Simulation summary

Formula & Space group & Theory & Unit cell volume [Å³] & Number of atoms in the cell & Volume per atom [Å³] \\
\hline
tetragonal Co$_{4}$MnTiSi$_{2}$ & P4/nmm & SevenNet-0 (machine-learned potential) & 181.9 & 16 & 11.37 \\